Y6SbTe5 (C2/m, #12)
functional: r2SCAN+rVV10
states at the Fermi level per eV per atom of its element (Y 4d): 0.84
states at the Fermi level per eV per atom of its element (Sb 5s): 0.006
states at the Fermi level per eV per atom of its element (Sb 5p): 0.078
states at the Fermi level per eV per atom of its element (Te 5s): 0.008
states at the Fermi level per eV per atom of its element (Te 5p): 0.076

LaMgCoGa2 (P4/mmm, #123)
functional: r2SCAN meta-GGA
states at the Fermi level per eV per atom of its element (La 5d): 0.26
states at the Fermi level per eV per atom of its element (La 4f): 0.032
states at the Fermi level per eV per atom of its element (Co 3d): 0.23
states at the Fermi level per eV per atom of its element (Ga 4s): 0.002
states at the Fermi level per eV per atom of its element (Ga 4p): 0.12

Hf3RhIr2 (P4/mmm, #123)
functional: r2SCAN meta-GGA
states at the Fermi level per eV per atom of its element (Hf 5d): 0.61
states at the Fermi level per eV per atom of its element (Rh 4d): 0.52
states at the Fermi level per eV per atom of its element (Ir 5d): 0.46

Sr2Mg16In (R3m, #160)
functional: r2SCAN meta-GGA
states at the Fermi level per eV per atom of its element (Sr 4d): 1.01
states at the Fermi level per eV per atom of its element (In 5s): 0.050
states at the Fermi level per eV per atom of its element (In 5p): 0.57

Sc2Co (I4/mmm, #139)
functional: r2SCAN meta-GGA
states at the Fermi level per eV per atom of its element (Sc 3d): 0.40
states at the Fermi level per eV per atom of its element (Co 3d): 0.092

La4RuSeS2 (P2/m)
functional: r2SCAN+rVV10
states at the Fermi level per eV per atom of its element (La 5d): 0.99
states at the Fermi level per eV per atom of its element (La 4f): 0.11
states at the Fermi level per eV per atom of its element (Ru 4d): 0.37
states at the Fermi level per eV per atom of its element (Se 4p): 0.070
states at the Fermi level per eV per atom of its element (S 3p): 0.067

CaPd3Sb (Imma)
functional: r2SCAN meta-GGA
states at the Fermi level per eV per atom of its element (Ca 3d): 0.14
states at the Fermi level per eV per atom of its element (Pd 4d): 0.16
states at the Fermi level per eV per atom of its element (Sb 5s): 0.042
states at the Fermi level per eV per atom of its element (Sb 5p): 0.31

Sr3Cu2Si2 (C2/m, #12)
functional: r2SCAN meta-GGA
states at the Fermi level per eV per atom of its element (Sr 4d): 0.49
states at the Fermi level per eV per atom of its element (Cu 3d): 0.082
states at the Fermi level per eV per atom of its element (Si 3p): 0.68